Ba3Zr2TaO9 (P-3m1), neutral Zr-on-Ba antisite (site 2 of 2), 30-atom cell; DFT (r2SCAN); D(E) averaged from about 0.4 eV below to about 0.4 eV above EF: 0.260 states/eV per atom